{"formula": "pyrite-type SiP2", "sg": "Pa-3", "xc": "r2SCAN", "E_form [eV/atom]": -0.1}
{"formula": "monoclinic Ba2O18Te3V4", "sg": "C2/c", "xc": "r2SCAN", "E_form [eV/atom]": -2.3}
{"formula": "Y3CBi", "sg": "Cmmm", "xc": "r2SCAN+rVV10", "E_form [eV/atom]": -0.7}
{"formula": "cubic BeCu", "sg": "Pm-3m", "xc": "revTPSS", "E_form [eV/atom]": -0.1}